* Zr$_{3}$S$_{2}$Te$_{4}$ (P3m1): vdW-DF3-opt2 unit cell volume (Z = 1) 246.8 Å³, volume per atom 27.42 Å³
* α-Na$_{3}$AlF$_{6}$: rev-vdW-DF2 volume of the unit cell (20 atoms) 237.8 Å³
* Nb$_{2}$As$_{4}$O$_{11}$ (P-1): r2SCAN conventional cell volume (Z = 2) 502.5 Å³
* NiSnN$_{2}$ (I-42d): r2SCAN volume of the conventional unit cell (Z = 4) 204.3 Å³